First-principles data

Crystal, Symmetry, Method, Magnetization M [μB per atom]
orthorhombic Lu3BC3, #63, r2SCAN+rVV10, 0.0